formula; space group; theory; result
Bi4Si3O12; I-43d; vdW-DF2; "unit cell volume 1183 Å³; number of formula units Z 4"
AlLiSi; P4/nmm; DFT-PBEsol; unit cell volume (6 atoms) 104.7 Å³
AgLi3Nb8O22; P1; r2SCANh; "unit cell volume 410.4 Å³; number of atoms in the cell 34"
CdSSeZn; R3m; vdW-DF-cx; "volume of the conventional unit cell (hexagonal axes) 290.7 Å³; number of formula units Z 3; volume per atom 24.22 Å³"
CuGeSe7Tb3; P63; DFT-r2SCAN; "unit cell volume 564.0 Å³; number of formula units Z 2"
HfZr2MoO8; Pmm2; CHGNet 0.3.0 (machine-learned potential); "cell volume V 137.2 Å³; number of formula units Z 1"
C2PbSbTaTi2; P21/m; DFT-r2SCAN; "unit cell volume (Z = 2) 241.5 Å³; volume per atom 17.25 Å³"
C4KN3; R32; HSE06+D3; "conventional cell volume (hexagonal axes, Z = 3) 447.6 Å³; volume per atom 18.65 Å³"